Simulation summary

Q: What does PBEsol + spin-orbit coupling give for tetragonal YRu4Sn6 (I-42m)?
A: The superconducting Tc for a Coulomb pseudopotential of 0.10 is 0.67 K and the superconducting Tc for a Coulomb pseudopotential of 0.16 is 0.11 K.

Q: What does r²SCAN give for monoclinic SrPd8P2 (C2/m)?
A: The CIELAB lightness L* is 80, the CIELAB a* (+ red, − green) is 0.00, the CIE b* is 3 and the CIELAB chroma is 3.

Task: estimate the r²SCAN result for rhombohedral VCrC2 (R-3m).
Answer: resistivity × MFP, worst axis 24.2 ×10⁻¹⁶ Ω m²

Task: estimate the r²SCAN+U result for trigonal NaMnCrF6 (P321) (at T = 300 K).
Answer: ω at 50% κph accumulation 45 cm^-1 and ω at 90% κph accumulation 130 cm^-1